| compound | space group | case | method | remark | result | measured |
|---|---|---|---|---|---|---|
| A15 SnZr$_3$ | Pm$\bar{3}$n | - | r2SCAN meta-GGA | - | density 7.28 g/cm³; energy above competing phases 24 meV/atom; cohesive energy 5.48 eV/atom; states at Fermi level 1.00 per eV per atom | - |
| double perovskite NdO$_6$SbSr$_2$ | - | - | r2SCAN meta-GGA | - | highest polar longitudinal frequency 693 cm-1 | - |
| BaTe | Pm-3m | - | r2SCAN+rVV10 | - | nearest neighbours (Ba–Te) 3.65 Å | - |
| Ca$_3$Ir$_2$As$_4$ (calcium iridium arsenide) | C2/m | - | r2SCAN meta-GGA | - | permittivity at 633 nm (ε1) 0.51; permittivity at 633 nm (ε2) 13 | - |
| Ruddlesden-Popper F$_7$K$_3$Zn$_2$ | - | - | r2SCAN meta-GGA | - | shear modulus 28 GPa; Young's modulus 74 GPa | - |
| TmBiO$_3$ (thulium bismuth oxide) | R3c | - | at 0 K, r2SCAN | - | largest clamped Pockels coefficient r 19.76 pm/V; largest clamped n³r over the permittivity along the field 8.45 pm/V; clamped n³r in the best direction 216.0 pm/V | - |
| bcc Sr | - | neutral lattice vacancy, 32-atom cell, μ$_i$ = μ$_i$(pure element) | DFT (PBEsol) | - | formation energy 0.96 eV | - |
| LiIO3 | P63 | - | r2SCAN meta-GGA | - | highest phonon frequency 840 cm-1; highest longitudinal phonon frequency at gamma 840 cm-1; mean phonon frequency 352 cm-1; Debye temperature of the mean phonon frequency 674 K; widest phonon gap 239 cm-1; zero point energy 65.4 meV/atom | Debye temperature 311.2 K (hexagonal, 298 K, from elastic constants, Hill average of measured adiabatic single-crystal elastic constants) |
| cubic K$_2$O$_3$Sn$_2$ | - | p-type conduction | r2SCAN + SOC | - | Seebeck coefficient at 600 K (doping 1e+18 per cm³) 415 μV/K; Seebeck coefficient at 600 K (doping 1e+19 per cm³) 224 μV/K; Seebeck coefficient at 600 K (doping 1e+20 per cm³) 81 μV/K | - |
| PbPtPuO6 | P-31c | - | r2SCAN meta-GGA | - | electron density of states mass 37 m_e; effective density of conduction states at 300 K 5.6e+21 per cm³; distance to the next conduction band 0.00 eV; hole density of states mass 48 m_e; effective density of valence states at 300 K 8.2e+21 per cm³; distance to the next valence band 0.00 eV | - |
| P$_2$Rh$_3$Sc$_3$Si | P$\bar{6}$2m | - | r2SCAN meta-GGA | - | density 6.47 g/cm³; energy above competing phases -69 meV/atom; cohesive energy 5.82 eV/atom; states at Fermi level 0.54 per eV per atom | - |
| K$_3$LiO$_7$P$_2$ | C222$_1$ | - | r2SCAN meta-GGA | signs depend on the cell's orientation | Pockels coefficient (r41) 0.28 pm/V; Pockels coefficient (r52) -0.19 pm/V; Pockels coefficient (r63) 0.15 pm/V | - |
| BaP$_3$ (barium phosphide) | C2/m | T/K = 600 | r2SCAN meta-GGA | - | lattice thermal conductivity within one 100 nm grain (a) 1.6 W/(m K); lattice thermal conductivity within one 100 nm grain (b) 1.1 W/(m K); lattice thermal conductivity within one 100 nm grain (c) 0.85 W/(m K) | - |
| intermetallic Hf$_2$Co$_2$Cu | P4/mbm | lattice parameters set to Hf$_2$Co$_2$Au values | r2SCAN meta-GGA | - | bulk modulus 134 GPa | - |
| K2Li2SeS | P4mm | - | r2SCAN meta-GGA | - | volume 22.9 Å³/atom | - |
| AuPa(PO4)2 | C2/m | - | r2SCAN shifted to the HSE06 gap + SOC | - | calculated onset above band gap 0.05 eV; onset of direct absorption at 10 per μm 5.26 eV; direct absorption at 589 nm 0.00 per μm; efficiency of an ideal solar cell 0.5 μm thick by direct absorption 7.8 % | - |
| CmP$_5$ | P2$_1$/m | - | r2SCAN meta-GGA | - | hole mass (at 10° from a) 0.70 m_e; hole mass (along b) 0.71 m_e; hole mass (at 10° from the normal to the ab plane) 5.2 m_e | - |
| BGe$_2$Ru$_3$Sc$_3$ | P$\bar{6}$2m | - | r2SCAN meta-GGA | metallic, and in good metals electrons carry most of the heat | bulk over shear modulus 1.65; longitudinal sound speed 6.34 km/s; transverse sound speed 3.67 km/s; mean sound speed 4.07 km/s; Debye temperature 493 K; minimum lattice thermal conductivity 1.3 W/(m K) | - |
| Y5Os4Ge10 | P4/mbm | 189Os Mössbauer spectrum | r2SCAN meta-GGA | - | isomer shift against a source of ¹⁸⁹Ir (Os) 0.22 mm/s | - |
| K3AuH2 | P21/m | - | HSE06 hybrid DFT | - | calculated band gap 2.92 eV | - |
| C$_{20}$H$_{15}$ClN$_2$O | P$\bar{1}$ | - | r2SCAN+rVV10 | - | mean Bader basin volume (C) 10.3 Å³; mean Bader basin volume (H) 5.7 Å³; mean Bader basin volume (O) 17.5 Å³; mean Bader basin volume (N) 12.9 Å³; mean Bader basin volume (Cl) 35.9 Å³ | - |
| intermetallic Co$_2$Ni$_6$Ir | C2/m | - | r2SCAN meta-GGA | - | shear modulus 102 GPa; Young's modulus 267 GPa; Poisson ratio 0.31; density 11 g/cm³; hydrostatic bulk modulus 228 GPa; universal anisotropy index 1.5 | - |
| Ba$_2$FeTaO$_6$ (barium iron tantalum oxide) | Fm$\bar{3}$m | (1 0 0) surface, Ba$_2$O$_2$-terminated, with FeTaO$_4$ beneath, from the bulk band edges | r2SCAN+U | - | surface electron affinity 1.05 eV | - |
| Cu$_2$In$_2$STe$_3$ | C2 | substitutional Sn impurity at the In site | r2SCAN+rVV10 with HSE06 band edges | - | transition level above valence band (+1/0) 0.69 eV; transition level below conduction band (+1/0) 0.30 eV; transition level above valence band (0/-1) 0.84 eV; transition level below conduction band (0/-1) 0.15 eV | - |
| MgRhPtAu | Pmmm | - | PET-MAD-S 1.6 (machine-learned potential) | - | bulk modulus 161 GPa | - |
| LaRh$_2$GaGe (lanthanum rhodium gallium germanide) | I4mm | substitutional Zn impurity at the Ga site, site fraction 1/5 | DFT (PBEsol) | - | substitution energy 0.82 eV | - |
| C$_5$H$_7$O$_2$Tl | Iba2 | - | r2SCAN+rVV10 | - | nearest neighbours (H–C) 1.08 Å; nearest neighbours (C–O) 1.26 Å; nearest neighbours (Tl–O) 2.52 Å | - |
| Y2CuGe4O12 | P-1 | - | HSE06 hybrid DFT | - | calculated least direct gap 4.54 eV; calculated band gap with spin-orbit coupling 4.29 eV; density 4.75 g/cm³; energy above competing phases 0 meV/atom | - |
| LiPbP (lithium lead phosphide) | R$\bar{3}$m | - | r2SCAN+rVV10 | - | electron density of states mass 1.4 m_e; effective density of conduction states at 300 K 4.3e+19 per cm³; distance to the next conduction band 0.12 eV; hole mass 0.43 m_e; hole density of states mass 0.51 m_e; effective density of valence states at 300 K 9.1e+18 per cm³ | - |
| intermetallic Sr$_8$Pt$_2$Au | C2/m | - | r2SCAN meta-GGA | - | nearest neighbours (Sr–Au) 3.04 Å; nearest neighbours (Sr–Pt) 3.05 Å | - |
| ZrPtH | P4/nmm | - | r2SCAN meta-GGA | - | absorption of a small sphere in water (400 to 700 nm) 10 μm²/μm³; absorption of a small sphere in water (700 to 1350 nm) 7.1 μm²/μm³ | - |
| Pb (111) in contact with YF$_3$ (111) | - | - | r2SCAN+rVV10 | this method failed a lab check: a work of adhesion's change between two substrates | work of separation 0.33 J/m²; work of adhesion (at most twice the metal's surface energy) 0.33 J/m²; contact angle 107 degrees | - |